DFT results

According to rev-vdW-DF2, ordered Hf$_{0.5}$Zr$_{0.5}$Se$_2$ (#13) has a unit cell volume (12 atoms) of 299.9 Å³.

At the r2SCAN-L level, Cu$_2$Si (#225) shows a unit cell volume (12 atoms) of 167.5 Å³.

According to r2SCAN-L, Mn3Ge (P63/mmc) has a unit cell volume of 96.00 Å³, a number of atoms in the cell of 8 and a volume per atom of 12.00 Å³.

According to MACE-MPA-0 (machine-learned potential), Ag$_2$In$_3$ (#164) has a unit cell volume (Z = 1) of 118.8 Å³.

According to r2SCAN, ordered Zn$_{0.2}$Hg$_{0.8}$Se (#119) has a unit cell volume of 561.3 Å³ and a number of atoms in the cell of 20.

According to r2SCAN, Nb$_2$AuC (#194) has a unit cell volume (Z = 2) of 119.8 Å³ and a volume per atom of 14.97 Å³.

According to r2SCAN+rVV10, VInSbF$_6$ (#143) has a unit cell volume (9 atoms) of 144.6 Å³.

At the vdW-DF3-opt1 level, Ag$_2$SiTeO$_6$ (#146) shows a unit cell volume (hexagonal axes, 30 atoms) of 369.7 Å³.

At the PBEsol level, Pd5Ag2Cu2Sn3 (Imm2) shows a unit cell volume of 381.9 Å³ and a number of formula units Z of 2.

At the HSE06 level, ordered Hg$_{0.5}$Cd$_{0.5}$Se$_{0.75}$Te$_{0.25}$ (#115) shows a unit cell volume of 245.4 Å³ and a number of atoms in the cell of 8.

At the PBE+D3(BJ) level, BiAs$_3$SeTe$_5$ (#8) shows a unit cell volume (Z = 2) of 561.2 Å³.

According to PBEsol, LaScIn$_2$O$_6$ (#148) has a unit cell volume (hexagonal axes) of 448.5 Å³ and a number of atoms in the cell of 30.

At the r2SCAN+rVV10 level, Rb$_5$LiO$_2$Se (#123) shows a unit cell volume of 274.5 Å³, a number of atoms in the cell of 9 and a volume per atom of 30.50 Å³.

According to LDA, Ba$_2$Zn (#140) has a unit cell volume of 459.2 Å³ and a number of atoms in the cell of 12.

At the r2SCAN+rVV10 level, Li$_4$CdGe$_2$Te$_3$Se$_4$ (#5) shows a unit cell volume of 741.4 Å³ and a number of formula units Z of 2.

According to r2SCAN, LaAuS2 (Pnnm) has a unit cell volume of 205.9 Å³ and a number of atoms in the cell of 8.

At the r2SCAN level, Ir2Co4AlGa5 (I4/mmm) shows a unit cell volume of 296.9 Å³, a number of formula units Z of 2 and a volume per atom of 12.37 Å³.

At the r2SCAN+rVV10 level, Sr$_3$MoO$_6$ (#148) shows a unit cell volume (hexagonal axes) of 946.2 Å³ and a number of formula units Z of 6.

At the r2SCAN+SOC level, Pd$_3$Cu (#47) shows a unit cell volume (4 atoms) of 56.67 Å³ and a volume per atom of 14.17 Å³.

At the EAM (force field) level, NiPd$_5$ (#12) shows a unit cell volume of 171.1 Å³, a number of formula units Z of 2 and a volume per atom of 14.25 Å³.

At the PBEsol level, Sr$_2$PdAg (#123) shows a unit cell volume (4 atoms) of 104.9 Å³ and a volume per atom of 26.23 Å³.

According to r2SCAN, Al$_3$B$_4$P$_5$As$_2$ (#44) has a unit cell volume (28 atoms) of 440.5 Å³.

At the vdW-DF-cx level, Bi$_2$GeSe$_4$ (#160) shows a unit cell volume (hexagonal axes) of 556.7 Å³ and a number of atoms in the cell of 21.

At the r2SCAN level, YPbSn (#63) shows a unit cell volume (Z = 4) of 330.7 Å³.

According to r2SCAN, MnRhPtZn (#99) has a unit cell volume of 56.12 Å³ and a number of atoms in the cell of 4.

According to r2SCAN, LiCuGa$_2$Te$_4$ (#121) has a unit cell volume of 453.1 Å³ and a number of formula units Z of 2.

At the SCAN+rVV10 level, TiTaWPt (#216) shows a unit cell volume of 251.3 Å³, a number of formula units Z of 4 and a volume per atom of 15.71 Å³.

At the PBEsol level, KLi$_6$Sc (#166) shows a unit cell volume (hexagonal axes) of 651.4 Å³ and a number of formula units Z of 3.

At the PBEsol level, NaCl-type indium monophosphide shows a unit cell volume (Z = 4) of 162.9 Å³.

According to MACE-MPA-0 (machine-learned potential), ordered GaAlSi0.5Ge0.5O5 (P1) has a unit cell volume of 385.1 Å³ and a number of atoms in the cell of 32.

At the r2SCAN+rVV10 level, Ti3Ru (Immm) shows a unit cell volume of 124.3 Å³, a number of atoms in the cell of 8 and a volume per atom of 15.54 Å³.

According to PBE, CrW (#221) has a unit cell volume (Z = 1) of 27.61 Å³.